DFT results

Crystal & Symmetry & System & Functional & Result \\
\hline
rubidium aluminum molybdate & P-3m1 & - & GGA-PBEsol & softest optical mode frequency at q = 0 (negative if unstable) 23.99 cm^-1; mean high-frequency relative permittivity 3.009; n_avg (long-wavelength limit, mean over directions) 1.734; optical birefringence (extraordinary minus ordinary) -0.045 \\
C4MoTi4V3 & R3m & - & GGA-PBEsol & softest optical mode frequency at q = 0 (negative if unstable) 172.2 cm^-1 \\
AuGaSe2 & P1 & constrained to the AuGaTe2 lattice & rVV10 & softest optical mode frequency at q = 0 (negative if unstable) 45.73 cm^-1 \\
CaS4W & I41/a & - & PET-MAD-S 1.6 (machine-learned potential) & softest optical mode frequency at q = 0 (negative if unstable) 66.09 cm^-1 \\
Al2N5Sc2Y & R3m & (0001) plane strained biaxially by -1.5% & HSE & softest optical mode frequency at q = 0 (negative if unstable) 116.5 cm^-1 \\
Ni2TeY2 & P-6m2 & under biaxial strain of +2% in the (0001) plane, other dimensions fixed & SevenNet-0 (machine-learned potential) & softest optical mode frequency at q = 0 (negative if unstable) 80.34 cm^-1 \\
Al3CuTi2 & P3m1 & - & GGA-PBEsol & softest optical mode frequency at q = 0 (negative if unstable) 67.92 cm^-1 \\
cinnabar CdTe & P3121 & +2.4% biaxial strain in the (10-10) plane & PET-MAD-S 1.6 (machine-learned potential) & softest optical mode frequency at q = 0 (negative if unstable) 30.04 cm^-1 \\
GaNiP & F-43m & - & LDA & softest optical mode frequency at q = 0 (negative if unstable) 228.2 cm^-1 \\
GaTi2 & Cmcm & - & r²SCAN & softest optical mode frequency at q = 0 (negative if unstable) 90.42 cm^-1 \\
CGe3Pb2 & Cm & - & LDA & softest optical mode frequency at q = 0 (negative if unstable) 47.63 cm^-1 \\
Au5Ti & Cmmm & under an applied pressure of 5 GPa & EAM (force field) & softest optical mode frequency at q = 0 (negative if unstable) 72.97 cm^-1 \\